Compound	Space group	Case	Theory	Remark	Result
intermetallic SrIr5	P6/mmm	-	SCAN	-	DOS within ~0.2 eV of EF 1.252 states/eV per atom
macedonite (PbTiO3)	-	at T = 600 K	r2SCAN	-	cubic anharmonic force as a percentage of the harmonic force at classical thermal displacements 21; percent of heat-carrying phonon scattering due to four-phonon processes 24; percentage contribution of tunneling to thermal conductivity 20
TeSeO4	Cc	interstitial O, in the growth that favours it most	r²SCAN with HSE06 band edges	further charges may be stable	formation energy E_f of the defect with charge 0 for a Fermi level at the top of the valence band 2.06 eV; formation energy E_f of the defect with charge -2 for a Fermi level at the top of the valence band 5.14 eV
YPd2B	P6222	-	r2SCAN	-	V/N 16.2 Å^3/atom
indium tin oxide In4Sn3O12	P1	-	r2SCAN	-	Raman shift Δν̃ of the most intense peak 299 cm^-1; percent area of the most intense Raman band 8; absolute Raman scattering efficiency of the strongest line 19 ×10⁻⁹ per cm per sr; Raman efficiency summed over all modes 230 ×10⁻⁹ per cm per sr; average electronic dielectric constant 4.41
alpha-Zn2V2O7	-	H at an interstitial site, at the defect's most favorable μ limit	r²SCAN with HSE06 band edges	-	energy of defect formation with the Fermi level at the gap centre -0.07 eV
K4Ag3Cl10	I4/mmm	-	r²SCAN+rVV10	-	wavelength of the reflectance dip 410 nm; dip reflectivity R_dip 1 %
sodium gold sulfide NaAuS	P6_3/mmc	-	PET-MAD-S 1.6 (machine-learned potential)	-	lowest Γ-point phonon frequency excluding acoustic modes (imaginary reported as negative) 31.89 cm^-1
Ag5SbTe4	C2/m	-	HSE06	-	calculated Eg (with SOC) 0.00 eV
Ca3Mg2Fe(CO3)6	P-1	at 600 K	r²SCAN+U	-	frequency at 50% cumulative lattice thermal conductivity for 100 nm grains 81 cm^-1; frequency at 90% cumulative lattice thermal conductivity for 100 nm grains 211 cm^-1
K2ReBr4F2	C2/m	-	r²SCAN+rVV10	-	Vzz(K) -1.24 ×10²¹ V/m²; EFG asymmetry parameter η at the K site 0.50; magnitude of the K quadrupole coupling constant 1.80 MHz; K NQR frequency ν_NQR (highest line) 0.937 MHz; Vzz(Re) -23.5 ×10²¹ V/m²; EFG asymmetry parameter η at the Re site 0.00
aluminum sulfide Al2S3	I4_1/amd	S-site vacancy, 16h site at (0, 0.01, 0.75), under the most favorable growth conditions for the defect	r²SCAN with HSE06 band edges	-	formation energy E_f of the defect with charge +2 for a Fermi level at the top of the valence band -1.98 eV
amorphous Co77B13Ti10	-	-	r2SCAN	a learned potential made the glass	dens. 8.02 g cm⁻³
bismuth hafnium niobium oxide Bi3HfNbO9	P2_1	-	r²SCAN shifted to the HSE06 gap + SOC	-	long-wavelength index of refraction 2.33; electronic dielectric constant 5.42; refractive index n (λ = 589 nm) 2.42; Δn (long-wavelength limit) 0.053; optical birefringence at 589 nm 0.061; V-number 21
interface of MgSe0.375S0.625 with CdTe0.3125S0.6875, coherently strained to (001)-oriented InP	-	-	HSE06 + SOC	-	Ec(CdS0.6875Te0.3125) - Ec(MgS0.625Se0.375) -1.255 eV; Ev(MgS0.625Se0.375) - Ev(CdS0.6875Te0.3125) -1.426 eV; calculated band gap of MgSe0.375S0.625 3.826 eV; calculated band gap of CdTe0.3125S0.6875 1.145 eV
intermetallic PdIn4	P4/mmm	-	r2SCAN	-	magnitude of the In quadrupole coupling constant 222 MHz; In NQR frequency ν_NQR (highest line) 36.8 MHz
barium yttrium oxide Ba3Y4O9	R32	negative charge carriers (e⁻)	r²SCAN + SOC	-	600 K Seebeck coefficient when doped to 1e+18 carriers per cubic centimeter -704 μV K⁻¹; 600 K Seebeck coefficient when doped to 1e+19 carriers per cubic centimeter -506 μV K⁻¹; 600 K Seebeck coefficient when doped to 1e+20 carriers per cubic centimeter -314 μV K⁻¹; 600 K Seebeck coefficient when doped to 1e+21 carriers per cubic centimeter -142 μV K⁻¹
HoCrTeO6	P-31c	-	r²SCAN+U	-	mean Bader charge on holmium atoms 2.32 e; mean Bader charge on chromium atoms 1.89 e; mean Bader charge on tellurium atoms 3.44 e; mean Bader charge on oxygen atoms -1.28 e
Cmce Bi2TeO6(110) on R-3m RbErO2(10-11)	-	-	r²SCAN+rVV10 with HSE06 band edges	4f levels left out	Ev(Bi2TeO6) - Ev(RbErO2) -0.292 eV; Ec(Bi2TeO6) - Ec(RbErO2) -2.42 eV
CsPbSbBr6	P312	-	r²SCAN+rVV10	-	shortest Sb–Br distance 2.82 Å; shortest Pb–Br distance 3.02 Å; shortest Cs–Br distance 3.55 Å
copper gallium iodide CuGaI4	I-4	-	r²SCAN+rVV10	-	specific heat cv at 298 K 0.227 J/g·K
Al4As3Sb	R3m	+1% uniaxial strain along [0001]	r2SCAN	-	V/N 24.6 Å^3/atom
Tl3ErSc2Te6	C2/m	-	r²SCAN+rVV10	-	electron effective mass along a 0.53 m0; electron mass parallel to the b-axis 0.59 m0; conduction-band effective mass normal to the (001) plane 21 m0
pyrite-type PtN2	-	-	r²SCAN + SOC	-	ratio of electrical conductivity to relaxation time at 900 K without doping 0.0013 ×10¹⁸ per Ω m s
strontium copper zinc phosphide Sr2CuZn2P3	P6_3/mmc	-	r²SCAN shifted to the HSE06 gap	-	calculated absorption threshold measured from the band-gap energy 1.51 eV; direct optical absorption onset E_onset at 10 μm⁻¹ 2.63 eV; direct optical absorption coefficient α at λ = 589 nm 0.44 per μm; ideal solar conversion efficiency of a 0.5 micron thick PV cell without phonon-assisted absorption 6.7 %
thallium manganese indium chloride Tl2MnIn2Cl6	C2/m	-	r²SCAN+U+rVV10 shifted to the HSE06 gap	-	n(589 nm) at 46° from c 2.13; refractive index at 589 nm in a direction 31° from the a axis 2.17; nb(589 nm) 2.30
CaC2As2	Pm	-	r²SCAN+rVV10	-	mass per unit volume 4.08 g cm⁻³; decomposition energy (negative if stable) 47 meV/atom; cohesive energy Ec 5.24 eV atom⁻¹; electronic density of states at the Fermi level N(EF) 0.09 per eV per atom
Ca2Ni2Sn	Cmmm	-	HSE06	-	calculated VBM–CBM gap 0.00 eV
Ba8Au5F	I-4	-	r2SCAN	-	free-carrier plasma frequency 1.66 eV; vF,rms 2.59 ×10⁵ m/s; product of resistivity and mean free path 49.6 ×10⁻¹⁶ Ω m²; minimum plasma frequency 1.55 eV; largest principal value of ωp 1.71 eV; best-axis ρλ 47.4 ×10⁻¹⁶ Ω m²
CuIrSiS4(011)	Imma	terminated by a half-occupied layer of Ir, with Cu beneath	r2SCAN	-	E_surf 1.15 J/m^2
intermetallic NbPt5Zn4	P4/mmm	-	r2SCAN	-	density of states at the Fermi level with spin-orbit coupling 0.31 per eV per atom; SOC-corrected cohesive energy 4.42 eV atom⁻¹
radium yttrium rhenium oxide Ra2YReO6	Fm-3m	-	HSE06	-	calculated VBM–CBM gap 0.76 eV